Simulation summary

Compound, Space group, Method, Result
TlBa2TaO6, R-3, r2SCAN, "cell volume V (hexagonal axes, Z = 3) 449.1 Å³"
LiAlSi2C3, Cmc2_1, r2SCAN, cell volume V (28 atoms) 279.2 Å³
La3NiGa2, Pnma, r2SCAN, cell volume V (Z = 4) 637.4 Å³; volume per atom 26.56 Å³
BaLa2F8, C2/m, PBE0, cell volume V (22 atoms) 355.7 Å³; volume per atom 16.17 Å³
WV2Ru, Fm-3m, r2SCAN, cell volume V (Z = 4) 222.5 Å³; volume per atom 13.90 Å³
HfTi2SnC4, P3m1, PET-OMat-S (machine-learned potential), cell volume V (Z = 1) 116.1 Å³
CoGaSe3, P1, r2SCAN+rVV10, cell volume V (80 atoms) 1760 Å³
PbMnZnF6, P312, WC, cell volume V (Z = 1) 134.0 Å³
Zn3TiGe2N6, Pna2_1, HSE06, cell volume V (Z = 4) 556.3 Å³; volume per atom 11.59 Å³
TiCo2Be, Fm-3m, r2SCAN, cell volume V 170.2 Å³; number of formula units Z 4
In2SeS, P6_3mc, PBE+D3(BJ), cell volume V 223.4 Å³; number of formula units Z 2
In3PAs2, C222_1, rev-vdW-DF2, cell volume V (24 atoms) 685.6 Å³
ScInAlN3, P2_1/m, MACE-MPA-0+D3(BJ) (machine-learned potential), cell volume V 128.7 Å³; number of atoms in the cell 12
lawsonite (CaAl2Si2O7(OH)2·H2O), Cmcm, LAK, cell volume V (76 atoms) 680.2 Å³; volume per atom 8.950 Å³
Fe2Rh9Pd, P4/mmm, r2SCAN, cell volume V 163.9 Å³; number of formula units Z 1; volume per atom 13.66 Å³
Cd4SSe3, C2/m, PBEsol, cell volume V 345.9 Å³; number of formula units Z 2; volume per atom 21.62 Å³
NbAsP, P4/nmm, r2SCAN, cell volume V 97.52 Å³; number of atoms in the cell 6; volume per atom 16.25 Å³
Au2CuSn4, R-3m, BEEF-vdW, "cell volume V (hexagonal axes, Z = 3) 512.7 Å³"
SbIn2Bi3, P-6m2, CHGNet 0.3.0 (machine-learned potential), cell volume V (Z = 1) 200.9 Å³
CaSnC4N4S4, C2, HSE06, cell volume V (28 atoms) 534.3 Å³
Zn2LaSi2, P4/mmm, PET-OMAD-S (machine-learned potential), cell volume V (5 atoms) 89.97 Å³
ZrMoSi, Pnma, r2SCAN, cell volume V 202.3 Å³; number of atoms in the cell 12
TiSi2N4, R-3, r2SCAN, "cell volume V (hexagonal axes, Z = 18) 1444 Å³"
HfZrC2, P-3m1, PBEsol, cell volume V 199.5 Å³; number of formula units Z 4